Calculated properties

BaCuBr3 (space group Cc) was studied in r²SCAN+rVV10, for one domain at 0 K, where its unsigned longitudinal piezoelectric modulus d in the c direction equals 5.1 pC/N. Within r²SCAN, for one domain at 0 K, KNa3Al4Si4O16 (space group I-4) is found to have an unsigned longitudinal piezoelectric modulus d in the c direction of 0.0 pC/N. calcium imide (CaNH) (space group R3m) was studied in r²SCAN, for one domain at 0 K, where its unsigned longitudinal piezoelectric modulus d in the c direction equals 6.9 pC/N.